Simulation summary

[DFT (r2SCAN)] Ba7GaB6O18 [R-3] (remark: may be too low, without LO-TO splitting): maximum phonon frequency = 1252 cm⁻¹
[mTASK] AlAgSeTe [I212121] (remark: doubtful): hole effective mass (harmonic mean over directions) = 0.483 m0
[DFT (r2SCAN)] Ru2RbCsO8 [C2/m]: net magnetic moment μ = 0.00 μB per atom
[r2SCAN+rVV10] AlK3Cs6Sb4 [P63/mmc]: Vzz at the Cs nucleus = 6.68 ×10²¹ V/m², Cs-site field-gradient asymmetry parameter = 0.11, magnitude of the Cs quadrupole coupling constant = 0.554 MHz, highest pure quadrupole resonance frequency of cesium = 0.119 MHz, Vzz at the K nucleus = -1.89 ×10²¹ V/m², K-site field-gradient asymmetry parameter = 0.25
[DFT (r2SCAN)] Al2Ru3Ti [P4/mmm]: cell volume per atom = 13.7 Å³ per atom
[DFT (r2SCAN)] NaCm(SO4)2 [P-1]: cell volume per atom = 12.7 Å³ per atom
[r2SCAN + SOC] AlRhRuV [F-43m]: magnetic polarization J (spin only) = 0.21 T
[DFT (r2SCAN)] Ti5CoSe10 [P-1]: maximum magnetic moment on an individual atom = 1.87 Bohr magnetons, net magnetization = 0.00 T, magnitude of the spin polarisation P at the Fermi energy = 0.00 %, E(lowest non-FM order) − E(FM) = -18 meV per magnetic atom